Fe2B (Fddd) by DFT-r2SCAN → Fe 3d contribution to N(E$_F$) in states per eV per Fe atom 0.68, B 2p contribution to N(E$_F$) in states per eV per B atom 0.14
Zn$_5$Au$_4$Rh (P4/mmm) by DFT-r2SCAN → Rh 4d contribution to N(E$_F$) in states per eV per Rh atom 0.42, Au 5d contribution to N(E$_F$) in states per eV per Au atom 0.059, Zn 3d contribution to N(E$_F$) in states per eV per Zn atom 0.007
Bi$_2$AgBa$_7$O$_2$ (I4/mmm) by r2SCAN+rVV10 → Ba 5d contribution to N(E$_F$) in states per eV per Ba atom 0.23, Ag 4d contribution to N(E$_F$) in states per eV per Ag atom 0.018, Bi 6s contribution to N(E$_F$) in states per eV per Bi atom 0.001, Bi 6p contribution to N(E$_F$) in states per eV per Bi atom 0.022, O 2p contribution to N(E$_F$) in states per eV per O atom 0.003
SnAl$_3$Nb$_{12}$ (Pmmm) by DFT-r2SCAN → Nb 4d contribution to N(E$_F$) in states per eV per Nb atom 1.45, Al 3p contribution to N(E$_F$) in states per eV per Al atom 0.44, Sn 5s contribution to N(E$_F$) in states per eV per Sn atom 0.031, Sn 5p contribution to N(E$_F$) in states per eV per Sn atom 0.40